L12 ZrIr3
functional: DFT (PBEsol)
room-temperature resistivity: 10 μΩ·cm

L12 HfAl3 in Pm-3m
functional: DFT (r2SCAN)
room-temperature resistivity: 8 μΩ·cm
observed: HfAl3 (I4/mmm): resistivity = 16.8 μΩ cm (293 K)

TiAsTe in Immm
functional: DFT (r2SCAN)
room-temperature resistivity: 52 μΩ·cm

fluorite-type CoSi2 in Fm-3m, -3% uniaxial strain along [001], other dimensions held
functional: DFT (PBEsol)
room-temperature resistivity: 8 μΩ·cm
observed: unstrained CoSi2 (Fm-3m): resistivity = 17.25 μΩ cm